Computed values

When silver scandium indium telluride (Ag3ScIn2Te6) [C2] is calculated with r2SCAN meta-GGA, the volume of the conventional unit cell (Z = 2) is 816.3 Å³.
We ran r2SCAN meta-GGA on potassium cobalt phosphide (KCo2P2) [I4/mmm] and found that its volume of the conventional unit cell is 174.4 Å³ and its number of atoms in the cell is 10.
When gallium indium aluminum nitride (GaInAlN3) [C2/m] is calculated with PET-OMAD-S (machine-learned potential), the volume of the conventional unit cell is 242.2 Å³ and the number of atoms in the cell is 24.
When cesium sodium yttrium fluoride (Cs2NaYF6) [Fm-3m] is calculated with DFT-LDA, the volume of the conventional unit cell is 677.6 Å³ and the number of formula units Z is 4.
We ran r2SCAN meta-GGA on intermetallic Nb3Ru4Al [I4/mmm] and found that its volume of the conventional unit cell (16 atoms) is 242.0 Å³ and its volume per atom is 15.12 Å³.
We ran DFT-LDA on intermetallic PtNi [R-3m] and found that its volume of the conventional unit cell (hexagonal axes) is 76.49 Å³, its number of formula units Z is 3 and its volume per atom is 12.75 Å³.
We ran DFT-LDA on lanthanum manganese aluminum oxide (La2MnAlO6) [P4/mmm] and found that its volume of the conventional unit cell is 106.2 Å³ and its number of atoms in the cell is 10.
We ran rev-vdW-DF2 on H2NiO2 [P-3m1] and found that its volume of the conventional unit cell (Z = 1) is 38.02 Å³ and its volume per atom is 7.605 Å³.
When barium manganese oxide (BaMn5O6) [C2] is calculated with r2SCAN+U, the volume of the conventional unit cell is 350.2 Å³ and the number of atoms in the cell is 24.
We ran HSE12 on intermetallic BaSrZn2Sn2 [P-3m1] and found that its volume of the conventional unit cell is 180.5 Å³ and its number of formula units Z is 1.
We ran r2SCAN+rVV10 on α-BeCl2 [Ibam] and found that its volume of the conventional unit cell (12 atoms) is 260.0 Å³.
We ran r2SCAN meta-GGA on ordered Rb0.25K0.75IBr0.5Cl0.5 [P1] and found that its volume of the conventional unit cell is 488.4 Å³ and its number of atoms in the cell is 12.
When Tl2Cd2S3O12 [P213] is calculated with r2SCAN meta-GGA, the volume of the conventional unit cell (76 atoms) is 1124 Å³.
When intermetallic CoPtCu5 [R3m] is calculated with EAM (force field), the volume of the conventional unit cell (hexagonal axes) is 252.8 Å³ and the number of formula units Z is 3.
When barium cobalt oxide (BaCoO2) [P4/nmm] is calculated with PET-OMat-S (machine-learned potential) (remark: not the ground state), the volume of the conventional unit cell (Z = 2) is 124.9 Å³.
When zirconium nickel germanide (ZrNiGe2) [Pbam] is calculated with r2SCAN meta-GGA, the volume of the conventional unit cell is 746.4 Å³ and the number of atoms in the cell is 48.
When NiCa2SbO6 [Fm-3m] is calculated with PET-OMAD-S (machine-learned potential), the volume of the conventional unit cell (40 atoms) is 457.9 Å³ and the volume per atom is 11.45 Å³.
When cesium silver uranium selenide (CsAgUSe3) [Cmcm] is calculated with r2SCAN+rVV10, the volume of the conventional unit cell is 721.7 Å³ and the number of formula units Z is 4.
When 15R-ZnS is calculated with DFT (PBE), the volume of the conventional unit cell (hexagonal axes, 30 atoms) is 605.7 Å³.
We ran r2SCAN meta-GGA on sodium lithium tin phosphide (Na4Li8Sn3P) [Pm-3m] and found that its volume of the conventional unit cell (16 atoms) is 305.8 Å³.
When AlBN2 [Cm] is calculated with DFT (PBE), the volume of the conventional unit cell (Z = 4) is 141.5 Å³ and the volume per atom is 8.842 Å³.
When K2LiSb3O9 [P-3] is calculated with r2SCAN meta-GGA, the volume of the conventional unit cell is 421.8 Å³, the number of formula units Z is 2 and the volume per atom is 14.06 Å³.
We ran r2SCAN meta-GGA on BaPb2WO6 [P21/m] and found that its volume of the conventional unit cell (20 atoms) is 397.2 Å³ and its volume per atom is 19.86 Å³.
When FeSi-type CoSi is calculated with DFT (PBE), the volume of the conventional unit cell is 87.59 Å³ and the number of atoms in the cell is 8.
When Nb4Cr [R-3m] is calculated with MACE-MPA-0 (machine-learned potential), the volume of the conventional unit cell (hexagonal axes, Z = 3) is 251.0 Å³.
When MgHg2ZnS4 [Pmm2] is calculated with DFT (PBEsol), the volume of the conventional unit cell is 184.5 Å³ and the number of atoms in the cell is 8.
We ran r2SCAN meta-GGA on intermetallic Nb4WMo3 [P4/mmm] and found that its volume of the conventional unit cell is 133.8 Å³, its number of formula units Z is 1 and its volume per atom is 16.72 Å³.
When Ga2BN2Sb [P3m1] is calculated with rev-vdW-DF2, the volume of the conventional unit cell is 84.38 Å³, the number of atoms in the cell is 6 and the volume per atom is 14.06 Å³.
We ran WC on iron gallium nitride (Fe3GaN) [Pm-3m] and found that its volume of the conventional unit cell is 50.79 Å³ and its number of atoms in the cell is 5.
When Ge2ZrNbO6 [Amm2] is calculated with r2SCAN meta-GGA, the volume of the conventional unit cell is 275.5 Å³ and the number of atoms in the cell is 20.
When GeBr3 [R-3] is calculated with HSE06+D3, the volume of the conventional unit cell (hexagonal axes, Z = 6) is 928.9 Å³.
We ran AM05 on cadmium zinc germanide (CdZnGe) [Cmcm] (remark: doubtful: the cell's symmetry or starting geometry may have kept it from a lower structure) and found that its volume of the conventional unit cell is 232.0 Å³ and its number of formula units Z is 4.